Simulation summary

compound, space group, theory, result
SrZnTaO4, I4mm, DFT (r2SCAN), unit cell volume 196.2 Å³; number of formula units Z 2
Mn6FeAlSi2, P21, DFT (r2SCAN), unit cell volume 255.6 Å³; number of atoms in the cell 20; volume per atom 12.78 Å³